Calculated properties

| crystal | symmetry | system | theory | B_0 [GPa] |
|---|---|---|---|---|
| Zr3Sc5N8 | R-3m | - | DFT (r2SCAN) | 231 |
| W2SSeTe2 | P3m1 | - | r2SCAN+D3(BJ) | 49 |
| α-PbAlO4B | - | - | DFT (PBEsol) | 79 |
| Zr3Sc2Ge4 | P2_1/c | - | DFT (r2SCAN) | 112 |
| IrCrNb2 | P4/mmm | - | MACE-MPA-0 (machine-learned potential) | 234 |
| SnGaCaSr | Amm2 | - | DFT (r2SCAN) | 38 |
| InPd3Mg4 | P4/mmm | - | DFT (r2SCAN) | 85 |
| NbSnGaO6 | I-4 | - | DFT (r2SCAN) | 206 |
| ordered Ta0.5Nb0.5O2 | Cmmm | - | DFT (r2SCAN) | 261 |
| CdIn2GeN4 | I-42m | - | DFT (r2SCAN) | 150 |
| Sn2CoTi6 | P-62m | - | DFT (r2SCAN) | 118 |
| Pb3S2Te | C2/m | C2/m order | PET-OMat-S (machine-learned potential) | 46 |